Calculations on a (100)-oriented surface of Heusler ScCu2Ga in #225 (terminated by a half layer of Cu, with ScGa beneath) with DFT (r2SCAN) yield a vacuum work function of 4.21 eV.
With DFT (r2SCAN), we obtain for cubic Al8SbAs7 in #216 an electron–LO-phonon coupling constant αe of 0.191, an electron polaron binding energy Ep of 9.2 meV, an electron polaron effective mass of 0.28 m0, a hole Fröhlich parameter αh of 0.266, a polaronic binding energy of a hole of 13 meV and an effective mass of the hole polaron of 0.55 m0.
Calculations on tetragonal intermetallic VPt3Zn2 in #123 with DFT (r2SCAN) (remark: metallic, and in good metals electrons carry most of the heat) yield a Pugh's ratio B/G of 2.35, a longitudinal acoustic velocity of 4.60 km/s, a transverse elastic wave velocity vt of 2.40 km/s, an average sound velocity of 2.68 km/s, a Debye temperature (ΘD) of 329 K and a minimum lattice thermal conductivity of 0.89 W/(m K).
As measured, Bi1.5Sb0.5Te3 (alloy, R-3m) has a thermal conductivity of 0.79 W/(m K) (single crystal, in the basal plane, 298 K, lattice part, p-type). Calculations on Bi3SbTe6 in R-3m with r2SCAN+rVV10 yield a BTE-calculated LTC along the a axis at 300 K using r2SCAN of 1.57 W/(m K), a r2SCAN lattice thermal conductivity κL in the b direction at 300 K from the phonon Boltzmann equation of 1.57 W/(m K), a lattice thermal conductivity along [001] at 300 K obtained by solving the BTE with r2SCAN force constants of 0.59 W/(m K), a thermal-conductivity-weighted median phonon mean free path at 300 K from r2SCAN BTE calculations of 32.2 nm, a Tr(κL)/3 of the isotopically pure material at 300 K (BTE, r2SCAN functional) of 1.25 W/(m K) and a proportion of heat-carrying phonon scattering due to four-phonon interactions in an r2SCAN BTE calculation at 300 K of 6.6 %.